Simulation summary

Sr$_{2}$Zn$_{4}$GaSn$_{3}$ in P$\bar{4}$m2, No. 115, Bi$_{\mathrm{Sn}}$ defect (4-fold site), 1/12 substitution / HSE06 (remark: doubtful: it includes the strain energy of another functional's geometry) / substitution energy E$_{sub}$: 0.16 eV
Ag2MgSnS4 in P-42m / HSE06 / computed E$_{gap}$: 1.59 eV
Mo$_{2}$Si in I4/mcm, No. 140 / r²SCAN / λ$_{e}$-ph: 0.67 / proportion of the total e-ph coupling strength λ carried by the three lowest-lying branches: 29 % / critical temperature for superconductivity: 5.1 K / anisotropic superconducting transition temperature: 5.2 K / superconducting transition temperature from the McMillan formula: 5.4 K / Tc (Allen-Dynes): 5.6 K
amorphous InGaZnO4, As on Ga's site / HSE06 (remark: this method failed its lab check; a learned potential made the glass; often metastable) / SD of the (+2/+1) level above E$_{V}$ over sites: 0.30 eV
ruthenium in Fmm2, No. 42 / r²SCAN / Fermi-level density of states: 0.73 per eV per atom
GdCd11AsO8S3 in P1 / r²SCAN / shear modulus G: 14 GPa / elastic modulus (E): 40 GPa
HgZn$_{2}$S$_{3}$ in Fdd2, No. 43, S$_{\mathrm{Hg}}$ defect / r2SCAN with HSE06 band edges (remark: further charges may be stable) / PL band width W(300 K) for electron capture by the +1 state: 0.36 eV
SrMg$_{2}$PtAu in I4mm, No. 107 / r²SCAN / Sr 4d partial density of states at the Fermi level per eV per Sr atom: 0.40 / Pt 5d partial density of states at the Fermi level per eV per Pt atom: 0.16 / Au 5d partial density of states at the Fermi level per eV per Au atom: 0.054
Ta2V2C3 in C2/m / r²SCAN / averaged Ta self-IFC: 289 N/m / averaged V self-IFC: 284 N/m / averaged C self-IFC: 299 N/m
LaGaSnGe in Pmmm, No. 47 / r²SCAN / principal EFG component V$_{zz}$ at the La site: -3.19 ×10²¹ V/m² / η$_{Q}$(La): 0.65 / La quadrupolar coupling magnitude: 15.9 MHz / highest pure quadrupole resonance frequency of lanthanum: 3.25 MHz / principal EFG component V$_{zz}$ at the Ga site: 5.65 ×10²¹ V/m² / η$_{Q}$(Ga): 0.45
TiCuSiTe in P4/nmm, No. 129 / r²SCAN / heat of formation: -0.29 eV/atom
SrCoSi in P4/nmm, No. 129 / r2SCAN+rVV10 (remark: metallic, and in good metals electrons carry most of the heat) / Wiedemann–Franz estimate of the electron thermal conductivity in r2SCAN at 300 K: 41 W/mK / K/G: 1.37 / longitudinal sound velocity: 4.48 km/s / S-wave velocity V$_{S}$: 2.72 km/s / average speed of sound: 3.01 km/s / T$_{Debye}$: 317 K / minimal lattice thermal conductivity (k$_{min}$): 0.69 W/mK